Within PET-OMat-S+D3(BJ) (machine-learned potential), ordered GaTe0.5Se0.5 (No. 156) is found to have a heat of formation of -0.41 eV atom⁻¹. Within SevenNet-0 (machine-learned potential), NaN3 (sodium azide) (No. 166) is found to have a frequency of the lowest Γ-point optical mode (negative values denote imaginary frequencies) of 143.1 cm-1. Cu2MgSc (No. 225) was studied in DFT-PBEsol, where its ρ equals 5.20 g/cm³ and its electronic density of states at the Fermi level N(E_F) equals 0.63 per eV per atom. Within DFT-PBE, Cu3Au-type Ir3Ti is found to have a compression modulus of 297 GPa. Within PBE+D3(BJ), ordered BaSe0.25S0.75 (No. 221) is found to have a directional harmonic mean hole mass ⟨1/m_h*⟩⁻¹ of 0.463 m₀. CaCu2Si2 (No. 139) was studied in phonons alone in PBEsol, at 300 K, where its 300 K mean free path of conduction electrons equals 14.8 nm. Within r2SCAN+rVV10, CuNa4O4 (No. 87) (remark: the magnetic order is undecided) is found to have a magnetic moment per atom of 0.11 μB per atom. Within DFT (LDA), a freestanding sheet of TiS2 (titanium disulphide) (No. 164) (1-layer slab) is found to have an energy of cleavage of 0.40 J/m2. Within DFT-HSE06, Nb3TeBr4Cl3 (P3m1) is found to have a computed VBM–CBM gap of 1.59 eV. Measurements on Ga2Se3 (phase not stated) find a formation enthalpy of -405.85 kJ/mol (298 K). Within r2SCAN+D4, β-gallium sesquiselenide (No. 9) is found to have a heat of formation of -0.70 eV atom⁻¹. Within DFT-r2SCAN, O16Ra8Sn3Ti (No. 71) (non-spin-polarized) is found to have a ρ of 8.54 g/cm³ and a cohesive energy E_c of 5.21 eV atom⁻¹. Within DFT-PBEsol, BaMo6S8 (No. 148) (wavelength: 633, thickness: 10) is found to have a redness minus yellowness (a* − b*) of 7. Hg2S3Zn (No. 156) was studied in Stillinger-Weber (force field), where its frequency of the lowest Γ-point optical mode (negative values denote imaginary frequencies) equals 47.78 cm-1. When NaMnO2 (β, Pmmn) is measured, the density is 4.2 g/cm³. NaMnO2 (sodium manganese(III) oxide) (No. 62) was studied in r2SCAN+U+rVV10, where its ρ equals 4.21 g/cm³ and its decomposition energy (negative if stable) equals 52 meV atom⁻¹. ordered Hg0.5Cd0.5O (No. 194) was studied in r2SCAN+rVV10, where its ρ equals 8.88 g/cm³, its decomposition energy (negative if stable) equals 9 meV atom⁻¹ and its cohesive energy E_c equals 2.83 eV atom⁻¹. The (001) surface of La2RhSi (Amm2) was studied in DFT-r2SCAN, where its E_surf equals 0.68 J/m2.